crystal & symmetry & theory & result & experiment \\
\hline
BaPdBi intermetallic & P6$_{3}$/mmc, hexagonal & r²SCAN+rVV10 & volume 31.2 Å³/atom & - \\
LiSr4B3N6 & Im-3m & DFT-PBE & density 3.76 g/cm³; energy above competing phases -38 meV/atom; cohesive energy 5.26 eV/atom & density = 3.797 g/cm³ (cubic, X-ray density) \\
Sc$_{3}$Ni$_{2}$GaAl$_{3}$ intermetallic & P-6, hexagonal & DFT (r2SCAN) & density 4.55 g/cm³; cohesive energy 4.58 eV/atom; states at Fermi level 0.33 per eV per atom & - \\
magnesium cobalt manganese fluoride (MgCoMnF$_{6}$) & C2/m, monoclinic & r²SCAN+U & density 3.90 g/cm³; energy above competing phases 8 meV/atom & - \\
AgIr$_{3}$ intermetallic & Pm-3m, cubic & DFT-PBE & calculated band gap 0.00 eV & - \\
chromium ruthenium carbide (Cr$_{2}$RuC$_{2}$) & Cmcm, orthorhombic & DFT (r2SCAN) & volume 9.9 Å³/atom & - \\
NiF$_{3}$ (nickel trifluoride) & R-3, rhombohedral & a learned potential, quasi-harmonic to first order, on a structure that the potential relaxed and DFT didn't & mean linear thermal expansion at 300 K by a learned potential 17.1 10⁻⁶/K; mean Grüneisen parameter at 300 K by a learned potential 0.87; thermal pressure coefficient at 300 K by a learned potential 2.67 MPa/K; thermal expansion along a at 300 K by a learned potential 22.4 10⁻⁶/K; thermal expansion along b at 300 K by a learned potential 22.4 10⁻⁶/K; thermal expansion along c at 300 K by a learned potential 6.6 10⁻⁶/K & - \\
Li2YAlO4 & I-42m & the learned potential PET-MAD, at its own relaxed structure and not DFT's & volume, as a learned potential alone relaxes it 10.20 Å³ per atom; formation energy, as a learned potential alone relaxes it -3.018 eV per atom; energy above rivals, as a learned potential alone relaxes it 66 meV per atom & - \\